Calculated properties

r²SCAN predicts that MgAg2GeSe4 [I-4, tetragonal] (uniaxial [100] strain of +0.8%) has a calculated direct band gap of 0.993 eV. GGA-PBEsol gives ordered Ge0.5Sn0.5O2 [P2/c, monoclinic] a calculated direct band gap of 1.545 eV. GGA-PBEsol predicts that MgHgZnCdTe4 [Cm] has a calculated direct band gap of 0.556 eV. r²SCAN gives Pb2LaNbO6 [C2/m, monoclinic] a calculated direct band gap of 2.454 eV. HSE predicts that Ag2ZnSnTe4 [I-4] (+2.25% biaxial strain in the (001) plane, other dimensions held) has a calculated direct band gap of 0.817 eV, an energy relative to the unstrained structure of 8.249 meV/atom and an average in-plane normal stress (+ tensile, − compressive) of 1.764 GPa. rVV10 predicts that a sheet of Ta2Cr2O11 [R-3m] (1 layer) has a calculated direct band gap of 1.865 eV. PBEsol0 predicts that CuHg2AlTe4 [Pmn21, orthorhombic] has a calculated direct band gap of 1.508 eV and a median ħω of optical transitions of 4.854 eV. HISS predicts that cinnabar-phase CdTe has a calculated direct band gap of 1.368 eV. As measured, CdTe (zinc blende, F-43m) has a band gap of 1.5 eV. HSE predicts that BeCd6Se7 [R3, rhombohedral] has a calculated direct band gap of 1.802 eV and a hole effective mass (harmonic mean over directions) of 0.297 m₀. GW (G0W0@HSE06) predicts that CsInS2 [C2/c, monoclinic] (fixed CsGaS2 cell) has a calculated direct band gap of 4.481 eV. HSEsol gives a freestanding sheet of MgSn3O4 [C2/m, monoclinic] (2-layer) a calculated direct band gap of 2.259 eV. HSE predicts that LaLiCdAs2 [P3m1, trigonal] has a calculated direct band gap of 1.583 eV, a G_Hill of 39.12 GPa, a Hill Young's modulus E_H of 96.46 GPa, a single-crystal elastic constant C11 of 114.4 GPa, a single-crystal elastic constant C12 of 30.51 GPa and a single-crystal elastic constant C13 of 36.03 GPa.